First-principles data

When Al₄PAs₃ (Cm) is calculated with DFT (r2SCAN), the volume of the unit cell is 355.9 Å³ and the number of atoms in the cell is 16.
When CuAu-ordered InGaSb₂ is calculated with DFT-PBE, the volume of the unit cell (4 atoms) is 132.8 Å³.
When Ir₅GaAl₄ (P4/mmm) is calculated with SOGGA, the volume of the unit cell is 133.6 Å³ and the number of formula units Z is 1.
When Ti₂W (I4/mmm) is calculated with DFT-PBEsol, the volume of the unit cell (6 atoms) is 96.37 Å³ and the volume per atom is 16.06 Å³.
We ran DFT (r2SCAN) on Fe₂PtH (I4mm) and found that its volume of the unit cell (8 atoms) is 83.84 Å³.
When CdZnSeTe (P4/nmm) is calculated with DFT-PBEsol, the volume of the unit cell is 180.6 Å³ and the number of formula units Z is 2.
We ran PET-MAD-S 1.6+D3(BJ) (machine-learned potential) on Ga₄SeS₃ (P3m1) and found that its volume of the unit cell is 177.0 Å³ and its number of atoms in the cell is 8.
We ran DFT (r2SCAN) on GdRh2 (Fd-3m) and found that its volume of the unit cell (24 atoms) is 425.8 Å³.
We ran r²SCAN+rVV10 on Cr₂N (dichromium nitride) (I4₁/amd) and found that its volume of the unit cell (Z = 4) is 111.1 Å³.
When CaHgO₂ (C2/m) is calculated with DFT (r2SCAN), the volume of the unit cell is 137.9 Å³ and the number of atoms in the cell is 8.
We ran DFT-PBEsol on LiNbTe2 (P63/mmc) and found that its volume of the unit cell (8 atoms) is 176.2 Å³ and its volume per atom is 22.03 Å³.
We ran PET-OMat-S (machine-learned potential) on Ti₂CuZn (Cmmm) and found that its volume of the unit cell is 120.9 Å³ and its number of formula units Z is 2.
When Ti₅In₂Sn (I4/mmm) is calculated with SevenNet-0 (machine-learned potential), the volume of the unit cell is 299.2 Å³ and the number of atoms in the cell is 16.
When BaSrPt₂ (Amm2) is calculated with DFT (r2SCAN), the volume of the unit cell is 224.2 Å³, the number of formula units Z is 2 and the volume per atom is 28.02 Å³.
We ran DFT (r2SCAN) on Ba₂Sn₂Te (R3̄m) and found that its volume of the unit cell (hexagonal axes) is 1166 Å³ and its number of atoms in the cell is 30.
When rock salt germanium arsenide is calculated with r²SCAN+D4, the volume of the unit cell is 153.2 Å³, the number of formula units Z is 4 and the volume per atom is 19.15 Å³.
We ran DFT (r2SCAN) on Ru₃Rh₂CoAl₆ (Immm) and found that its volume of the unit cell (Z = 2) is 309.7 Å³.
We ran optB88-vdW on SnPt₂Te₆ (P3̄m1) and found that its volume of the unit cell (9 atoms) is 258.8 Å³ and its volume per atom is 28.75 Å³.
When Mn₂AlIn₃ (Fmmm) is calculated with DFT-PBEsol, the volume of the unit cell is 460.8 Å³ and the number of formula units Z is 4.
When magnesium aluminate spinel is calculated with rigid-ion Morse (force field), the volume of the unit cell is 526.0 Å³, the number of formula units Z is 8 and the volume per atom is 9.392 Å³.
When EuIr₂Si₂ (I4/mmm) is calculated with DFT (LDA), the volume of the unit cell is 163.2 Å³ and the number of atoms in the cell is 10.
We ran DFT (r2SCAN) on Nb₄V₁₂Au₈C₁₁ (P3m1) and found that its volume of the unit cell (Z = 1) is 432.2 Å³ and its volume per atom is 12.35 Å³.
When Ge2Bi2SeTe4 (Cm) is calculated with DFT (r2SCAN), the volume of the unit cell is 588.8 Å³ and the number of atoms in the cell is 18.
We ran DFT (LDA) on Pd₃In (Pm3̄m) and found that its volume of the unit cell (Z = 1) is 60.75 Å³ and its volume per atom is 15.19 Å³.
We ran MACE-MPA-0 (machine-learned potential) on ZrMoN₂ (P3̄m1) and found that its volume of the unit cell is 45.61 Å³ and its number of atoms in the cell is 4.
We ran DFT (r2SCAN) on La₂MnCo₃As₄ (P4̄m2) and found that its volume of the unit cell (Z = 1) is 176.1 Å³ and its volume per atom is 17.61 Å³.
We ran hybrid DFT (HSE06) on K₆Ag₂IBr₃ (C2) and found that its volume of the unit cell is 985.2 Å³ and its number of formula units Z is 2.
When MnAsO₄ (manganese(III) arsenate) (P2₁/c) is calculated with r²SCAN+U, the volume of the unit cell is 118.1 Å³ and the number of atoms in the cell is 12.
We ran DFT-PBEsol on Na₂AgAsS₄ (I4̄) and found that its volume of the unit cell is 362.4 Å³ and its number of formula units Z is 2.
We ran DFT-PBEsol on TiIrGe (Pnma) and found that its volume of the unit cell is 180.0 Å³ and its number of formula units Z is 4.
We ran hybrid DFT (HSE06) on KRbSn2S2O (C2/m) and found that its volume of the unit cell (Z = 2) is 441.2 Å³.
When BaSr2CuSbTe2 (P63/mmc) is calculated with r²SCAN+rVV10, the volume of the unit cell is 467.0 Å³ and the number of formula units Z is 2.